Simulation summary

rev-vdW-DF2 gives Na4AlGaF10 (space group C2/m) (+1.8% shear strain between [100] and [010]) a computed lowest direct bandgap of 5.902 eV.

HSE gives AuSiAs (space group R3m, rhombohedral) a computed lowest direct bandgap of 1.997 eV.

HSEsol+SOC gives Li2BaSrSb2 (space group P-3m1, trigonal) (using the Li2BaCaSb2 cell parameters) a computed lowest direct bandgap of 1.051 eV.

HSE06@PBE predicts that CdZnSnO4 (space group Pmma, orthorhombic) (uniaxially strained by -3% along [001], zero transverse strain) has a computed lowest direct bandgap of 2.197 eV.

Experiment gives unstrained As2Te3 (monoclinic, C2/m) a band gap of 1.0 eV (0 K). vdW-DF-C09 gives β-diarsenic tritelluride ((0001)-plane biaxial strain: +1.5%) (remark: doubtful: the gap is so narrow that the bands may be crossed or inverted) a computed lowest direct bandgap of 0.044 eV.

GGA-PBEsol gives Ga3PAs2 (space group I-4m2) a computed lowest direct bandgap of 0.844 eV.

Experimentally, unstrained CdTe (zinc blende, F-43m) has a band gap of 1.5 eV. mBJ gives cinnabar-type CdTe (space group P3121) (+1% uniaxial strain along [1-100]) a computed lowest direct bandgap of 1.043 eV.

When unstrained ZnSnO3 (R3c) is measured, the band gap is 3.4 eV. HSE gives LiNbO3-type zinc tin trioxide (uniaxial strain ∥ [1-100]: +3%) a computed lowest direct bandgap of 2.993 eV.

WC gives BiTlF6 (space group R-3, rhombohedral) ((10-10)-plane biaxial strain: +2.4%) a computed lowest direct bandgap of 2.853 eV.

r2SCAN-L gives Mg2BN2Cl (space group C2/c, monoclinic) a computed lowest direct bandgap of 4.271 eV.

HSE predicts that B4NP2As (space group P3m1, trigonal) has a computed lowest direct bandgap of 0.928 eV.

HISS gives Cu2CdSiSeTe3 (space group Cm, monoclinic) (uniaxial strain ∥ [100]: -3%) a computed lowest direct bandgap of 1.738 eV, a strain energy of 5.408 meV atom⁻¹ and a uniaxial stress (+ tensile, − compressive) of -2.183 GPa.

evGW@r2SCAN gives Al4Se4TeS (space group Pmm2, orthorhombic) ((100)-plane biaxial strain: +3%) a computed lowest direct bandgap of 4.099 eV.

r²SCAN gives the (11-20) RbLiHgF6 surface (space group P312, trigonal) (10.8 Å thin film) a computed lowest direct bandgap of 0.256 eV.

HSE gives ScRhTe (space group F-43m) (+2.25% biaxial strain in the (001) plane) a computed lowest direct bandgap of 0.799 eV, a strain energy of 12.29 meV atom⁻¹ and a mean in-plane stress (negative in compression) of 4.199 GPa.

Experimentally, Zn0.6Mg0.4O (alloy, wurtzite, P63mc) has an optical gap of 4.35 eV (film, 298 K, approximate, excitonic absorption edge, barrier layers, optical transmittance). HSE gives Mg2Zn3O5 (space group R-3m) a computed lowest direct bandgap of 3.919 eV.